Within r²SCAN, NaBaScH6 [F-43m] is found to have a density of 2.57 g/cm³, an energy above competing phases of 188 meV/atom and a cohesive energy of 2.71 eV/atom.

LiTi2In [I4/mmm, tetragonal] was studied in r²SCAN, where its density equals 5.08 g/cm³, its energy above competing phases equals 166 meV/atom, its cohesive energy equals 3.40 eV/atom and its states at Fermi level equals 0.81 per eV per atom.